Computed values

Calculations on C22H24N2O6S in P1 with r2SCAN+rVV10 yield an electric field gradient (EFG) V_zz at sulfur nuclei of 3.52 ×10²¹ V/m², a (V_xx − V_yy)/V_zz at the S site of 0.25, a modulus of the sulfur nuclear quadrupole coupling e²Qq/h of 5.91 MHz and a highest NQR transition frequency for S of 2.99 MHz.
Calculations on CaAg2Ga in R-3m with r2SCAN yield an electric field gradient (EFG) V_zz at calcium nuclei of -1.27 ×10²¹ V/m², a (V_xx − V_yy)/V_zz at the Ca site of 0.00, a modulus of the calcium nuclear quadrupole coupling e²Qq/h of 1.26 MHz, a highest NQR transition frequency for Ca of 0.269 MHz, an electric field gradient (EFG) V_zz at silver nuclei of 11.3 ×10²¹ V/m² and a (V_xx − V_yy)/V_zz at the Ag site of 0.00.
With r2SCAN, we obtain for AgSr3F7 in Cmcm an electric field gradient (EFG) V_zz at silver nuclei of 10.5 ×10²¹ V/m² and a (V_xx − V_yy)/V_zz at the Ag site of 0.85.
Calculations on LaRhP in P213 with r2SCAN yield an electric field gradient (EFG) V_zz at lanthanum nuclei of 0.83 ×10²¹ V/m², a (V_xx − V_yy)/V_zz at the La site of 0.00, a modulus of the lanthanum nuclear quadrupole coupling e²Qq/h of 4.12 MHz, a highest NQR transition frequency for La of 0.883 MHz, an electric field gradient (EFG) V_zz at rhodium nuclei of 9.13 ×10²¹ V/m² and a (V_xx − V_yy)/V_zz at the Rh site of 0.00.
With r2SCAN, we obtain for ZrAuZn3 in P21/m an electric field gradient (EFG) V_zz at zirconium nuclei of 2.66 ×10²¹ V/m², a (V_xx − V_yy)/V_zz at the Zr site of 0.22, a modulus of the zirconium nuclear quadrupole coupling e²Qq/h of 11.3 MHz and a highest NQR transition frequency for Zr of 3.37 MHz.
Calculations on HfBa2O4 in I4/mmm with r2SCAN yield an electric field gradient (EFG) V_zz at barium nuclei of -6.61 ×10²¹ V/m², a (V_xx − V_yy)/V_zz at the Ba site of 0.00, a modulus of the barium nuclear quadrupole coupling e²Qq/h of 37.7 MHz, a highest NQR transition frequency for Ba of 18.9 MHz, an electric field gradient (EFG) V_zz at hafnium nuclei of -3.72 ×10²¹ V/m² and a (V_xx − V_yy)/V_zz at the Hf site of 0.00.
Calculations on Pd4BaB in Pnma with r2SCAN yield an electric field gradient (EFG) V_zz at barium nuclei of -10.2 ×10²¹ V/m², a (V_xx − V_yy)/V_zz at the Ba site of 0.86, a modulus of the barium nuclear quadrupole coupling e²Qq/h of 58.0 MHz, a highest NQR transition frequency for Ba of 32.4 MHz, an electric field gradient (EFG) V_zz at boron nuclei of -0.64 ×10²¹ V/m² and a (V_xx − V_yy)/V_zz at the B site of 0.52.
Calculations on PbSrLi2O4 in I-42m with r2SCAN yield an electric field gradient (EFG) V_zz at lithium nuclei of 0.37 ×10²¹ V/m², a (V_xx − V_yy)/V_zz at the Li site of 0.00, a modulus of the lithium nuclear quadrupole coupling e²Qq/h of 0.358 MHz, a highest NQR transition frequency for Li of 0.179 MHz, an electric field gradient (EFG) V_zz at strontium nuclei of 1.14 ×10²¹ V/m² and a (V_xx − V_yy)/V_zz at the Sr site of 0.00.